crystal & symmetry & theory & result \\
\hline
ZnPt$_{2}$Ni$_{8}$ & C2/m, #12 & DFT (r2SCAN) & energy above hull 62 meV/atom; cohesive energy 4.64 eV/atom; states at Fermi level 0.91 per eV per atom; unenhanced Sommerfeld coefficient 23.5 mJ/(mol K²); density 11.94 g/cm³; formation energy with spin-orbit coupling -0.085 eV/atom \\
Cu$_{2}$La$_{2}$GeSi & P-6m2, #187 & DFT (r2SCAN) & energy above hull 2 meV/atom; cohesive energy 4.74 eV/atom; states at Fermi level 0.24 per eV per atom; unenhanced Sommerfeld coefficient 3.42 mJ/(mol K²); density 6.42 g/cm³ \\
V$_{4}$C$_{3}$ & Cmmm, #65 & DFT (r2SCAN) & energy above hull 64 meV/atom; cohesive energy 6.51 eV/atom; states at Fermi level 0.61 per eV per atom; unenhanced Sommerfeld coefficient 10.01 mJ/(mol K²); density 5.77 g/cm³ \\
Al$_{5}$Ru$_{6}$Fe & Cmmm, #65 & DFT (r2SCAN) & energy above hull 4 meV/atom; cohesive energy 5.64 eV/atom; states at Fermi level 0.65 per eV per atom; unenhanced Sommerfeld coefficient 18.5 mJ/(mol K²); density 8.38 g/cm³ \\
SnZn$_{2}$Ir$_{4}$Fe & P4/mmm, #123 & DFT (r2SCAN) & energy above hull 30 meV/atom; cohesive energy 5.14 eV/atom; states at Fermi level 0.19 per eV per atom; unenhanced Sommerfeld coefficient 3.52 mJ/(mol K²); density 15.55 g/cm³; formation energy with spin-orbit coupling -0.190 eV/atom \\
Al$_{12}$Pd$_{7}$Ca$_{2}$ & P-6, #174 & DFT (r2SCAN) & energy above hull 27 meV/atom; cohesive energy 4.37 eV/atom; states at Fermi level 0.34 per eV per atom; unenhanced Sommerfeld coefficient 16.8 mJ/(mol K²); density 5.40 g/cm³ \\
VHgS$_{2}$ & Pmc2$_{1}$, #26 & DFT (r2SCAN) & energy above hull 36 meV/atom; cohesive energy 3.57 eV/atom; states at Fermi level 0.18 per eV per atom; unenhanced Sommerfeld coefficient 1.68 mJ/(mol K²); density 6.41 g/cm³; formation energy with spin-orbit coupling -0.801 eV/atom \\
Pd$_{8}$Mg$_{2}$Sb & Immm, #71 & DFT (r2SCAN) & energy above hull 55 meV/atom; cohesive energy 3.96 eV/atom; states at Fermi level 0.32 per eV per atom; unenhanced Sommerfeld coefficient 8.4 mJ/(mol K²); density 9.48 g/cm³; formation energy with spin-orbit coupling -0.434 eV/atom \\
GaCo$_{5}$La$_{5}$ & Cmcm, #63 & DFT (r2SCAN) & energy above hull 82 meV/atom; cohesive energy 4.29 eV/atom; states at Fermi level 0.71 per eV per atom; unenhanced Sommerfeld coefficient 18.5 mJ/(mol K²); density 7.30 g/cm³ \\
GaAg$_{3}$Ba & Fmm2, #42 & DFT (r2SCAN) & energy above hull 30 meV/atom; cohesive energy 2.94 eV/atom; states at Fermi level 0.45 per eV per atom; unenhanced Sommerfeld coefficient 5.25 mJ/(mol K²); density 7.31 g/cm³ \\
Bi$_{8}$Pt$_{5}$I$_{3}$ & C2/m, #12 & r2SCAN+rVV10 & energy above hull 28 meV/atom; cohesive energy 3.76 eV/atom; states at Fermi level 0.24 per eV per atom; unenhanced Sommerfeld coefficient 9.1 mJ/(mol K²); density 11.02 g/cm³; formation energy with spin-orbit coupling -0.220 eV/atom \\
Zn$_{5}$Ba & Cmcm, #63 & DFT (r2SCAN) & energy above hull 0.0 meV/atom; cohesive energy 1.83 eV/atom; states at Fermi level 0.37 per eV per atom; unenhanced Sommerfeld coefficient 5.16 mJ/(mol K²); density 6.54 g/cm³ \\